{"compound": "Li2VF6", "space_group": "P42/mnm, no. 136", "method": "Boltzmann equation in r²SCAN+U", "remark": "without scattering by spins", "ratio of the best direction's lattice thermal conductivity to the worst's at 300 K by the Boltzmann equation in r2SCAN+U": 1.22, "lattice thermal conductivity in its worst direction at 300 K by the Boltzmann equation in r2SCAN+U [W/(m K)]": 2.41, "mean lattice thermal conductivity in r2SCAN+U at 300 K [W/(m K)]": 2.80}
{"compound": "Cr2TeO6", "space_group": "P42/mnm", "method": "Boltzmann equation in r²SCAN+U", "remark": "without scattering by spins", "ratio of the best direction's lattice thermal conductivity to the worst's at 300 K by the Boltzmann equation in r2SCAN+U": 1.33, "lattice thermal conductivity in its worst direction at 300 K by the Boltzmann equation in r2SCAN+U [W/(m K)]": 38.51, "mean lattice thermal conductivity in r2SCAN+U at 300 K [W/(m K)]": 42.74}
{"compound": "TiVO3", "space_group": "R3c, no. 161", "method": "Boltzmann equation in r²SCAN+U", "remark": "without scattering by spins", "ratio of the best direction's lattice thermal conductivity to the worst's at 300 K by the Boltzmann equation in r2SCAN+U": 1.20, "lattice thermal conductivity in its worst direction at 300 K by the Boltzmann equation in r2SCAN+U [W/(m K)]": 14.05, "mean lattice thermal conductivity in r2SCAN+U at 300 K [W/(m K)]": 14.98}
{"compound": "MgFeGaO4", "space_group": "Imma, no. 74", "method": "Boltzmann equation in r²SCAN+U", "remark": "without scattering by spins", "ratio of the best direction's lattice thermal conductivity to the worst's at 300 K by the Boltzmann equation in r2SCAN+U": 1.04, "lattice thermal conductivity in its worst direction at 300 K by the Boltzmann equation in r2SCAN+U [W/(m K)]": 20.69, "mean lattice thermal conductivity in r2SCAN+U at 300 K [W/(m K)]": 21.05}
{"compound": "ZnCoAl4O8", "space_group": "F-43m, no. 216", "method": "Boltzmann equation in r²SCAN+U", "remark": "without scattering by spins", "ratio of the best direction's lattice thermal conductivity to the worst's at 300 K by the Boltzmann equation in r2SCAN+U": 1.00, "lattice thermal conductivity in its worst direction at 300 K by the Boltzmann equation in r2SCAN+U [W/(m K)]": 28.99, "mean lattice thermal conductivity in r2SCAN+U at 300 K [W/(m K)]": 29.0}
{"compound": "LiVSiO4", "space_group": "Cmcm, no. 63", "method": "Boltzmann equation in r²SCAN+U", "remark": "without scattering by spins", "ratio of the best direction's lattice thermal conductivity to the worst's at 300 K by the Boltzmann equation in r2SCAN+U": 1.06, "lattice thermal conductivity in its worst direction at 300 K by the Boltzmann equation in r2SCAN+U [W/(m K)]": 17.90, "mean lattice thermal conductivity at 300 K by the Boltzmann equation in r2SCAN+U [W/(m K)]": 18.36}